[r²SCAN+rVV10] SeₓFe₁₋ₓO₂ (x = 0.75) (P4₂/mbc), statistically disordered mixed crystal (remark: The cell didn't keep the structure that is given, since its atoms moved up to 1.6 Å from their sites, the atoms of one kind of site moved 0.96 Å together and it was strained by 8%, so its values are those of a distorted form): average Se–O bond length = 1.84 Å, average Fe–O bond length = 1.85 Å